Q: What does r2SCAN meta-GGA give for tetragonal V₂MoNi (space group No. 123)?
A: The bulk modulus K is 207 GPa.

Q: What does r2SCAN meta-GGA give for YTi2Al4 (space group I4/mmm)?
A: The bulk modulus K is 100 GPa.

Task: estimate the SevenNet-l3i5 (machine-learned potential) result for hexagonal ordered NaCdGe₀.₅Sn₀.₅ (space group No. 187).
Answer: bulk modulus K 33 GPa

Q: What does HSE06 hybrid DFT give for monoclinic Ti₄RuPtSi₄ (space group No. 12)?
A: The bulk modulus K is 187 GPa.

Task: estimate the r2SCAN meta-GGA result for tetragonal V₃PdPt₁₂ (space group No. 123).
Answer: bulk modulus K 250 GPa

Task: estimate the r2SCAN meta-GGA result for MnCu8Zn2 (space group P-1).
Answer: bulk modulus K 143 GPa

Q: What does PET-OMat-S (machine-learned potential) give for Pd2AuCuSn4 (space group P-3m1)?
A: The bulk modulus K is 87 GPa.

Task: estimate the DFT (PBEsol) result for orthorhombic TiGeSi (space group No. 63).
Answer: bulk modulus K 130 GPa

Q: What does r2SCAN+rVV10 give for monoclinic Ba₆PtP (space group No. 12)?
A: The bulk modulus K is 12 GPa.

Task: estimate the r2SCAN meta-GGA result for tetragonal FePd₁₂Cu₃ (space group No. 123).
Answer: bulk modulus K 179 GPa

Task: estimate the r2SCAN meta-GGA result for YInGa2S6 (space group C2/c).
Answer: bulk modulus K 68 GPa

Q: What does r2SCAN meta-GGA give for orthorhombic Mg₃IrCu (space group No. 63)?
A: The bulk modulus K is 76 GPa.